Computed values

Formula; Space group; Functional; Result
K3SnPo3; P2_1/c; r2SCAN+rVV10; cell volume (Z = 4) 1171 Å³
wurtzite BeO; P63mc; r2SCAN meta-GGA; unit cell volume (4 atoms) 27.39 Å³
silver indium telluride; R3m; DFT-LDA; "volume of the unit cell (hexagonal axes) 313.6 Å³; number of atoms in the cell 12"
Ga2AlN2As; Imm2; GGA-PBEsol; conventional cell volume (Z = 2) 170.7 Å³
Sr4Cd5La; P4/mmm; GGA-PBEsol; unit cell volume (10 atoms) 308.5 Å³
Li2SnSe3; Imm2; HSE06 hybrid DFT; "conventional cell volume 307.6 Å³; number of formula units Z 2; volume per atom 25.63 Å³"
Mg2NbS2F3; P-6m2; r2SCAN meta-GGA; "conventional cell volume 119.7 Å³; number of formula units Z 1"
BaCu5AgP2; P4/mmm; r2SCAN meta-GGA; unit cell volume (9 atoms) 150.9 Å³
half-Heusler MgCuSb; F-43m; PET-OMAD-S (machine-learned potential); "volume of the unit cell (12 atoms) 233.8 Å³; volume per atom 19.48 Å³"
CsCl-type LuPd; -; GGA-PBE; "volume of the unit cell 40.92 Å³; number of atoms in the cell 2; volume per atom 20.46 Å³"
Mn3Co3AsP2; P-62m; MACE-MPA-0 (machine-learned potential); "cell volume V (Z = 1) 107.6 Å³; volume per atom 11.95 Å³"
MgZnF4; I4_1md; PET-MAD-S 1.6+D3(BJ) (machine-learned potential); "conventional cell volume 265.9 Å³; number of formula units Z 4"
rock-salt YTe; Fm-3m; r2SCAN meta-GGA; "volume of the conventional unit cell 234.3 Å³; number of atoms in the cell 8; volume per atom 29.29 Å³"
dichromium nitride; P-31m; r2SCAN0; "unit cell volume 101.6 Å³; number of formula units Z 3"
CaCu2SiS4; I-42m; r2SCAN+D3(BJ); "conventional cell volume 305.9 Å³; number of formula units Z 2"
Ag6AsPO6; R3; r2SCAN+D4; "volume of the unit cell (hexagonal axes) 573.2 Å³; number of atoms in the cell 42"